Task: estimate the DFT-LDA result for Cs2Na2SeTe (P4mm).
Answer: cell volume V 203.8 Å³ and number of atoms in the cell 6

Task: estimate the PET-OMat-S (machine-learned potential) result for ZrCoAs (P4/nmm).
Answer: unit cell volume 108.1 Å³ and number of formula units Z 2